First-principles data

Q: What does r2SCAN meta-GGA give for LuZnF5 [Cm]?
A: The mean atomic volume is 14 Å3/atom.

Task: estimate the r2SCAN meta-GGA result for YTh2 [I4/mmm].
Answer: mean atomic volume 33 Å3/atom